Calculated properties

| Formula | Symmetry | Theory | Mean G₀W₀ electron effective mass [m0] |
|---|---|---|---|
| TaPbBaKO6 | F-43m, #216 | G₀W₀@r2SCAN, with spin-orbit coupling where it matters, averaged at 300 K, over all directions | 0.30 |
| ZrSe2 | R-3m | G₀W₀@r2SCAN, with spin-orbit coupling where it matters, averaged at 300 K, over all directions | 0.45 |